Calculations on hexagonal potassium niobium sulfide KNbS₂ (P6₃/mmc) with r2SCANh yield a unit-cell volume of 160.2 Å³ and a number of formula units Z of 2.

With DFT-PBE, we obtain for cubic Na₂S a conventional cell volume of 286.6 Å³ and a number of atoms in the cell of 12.